crystal; space group; functional; cell volume V [Å³]; number of atoms in the cell
LiYSi; P-62m, no. 189; optB88-vdW; 180.2; 9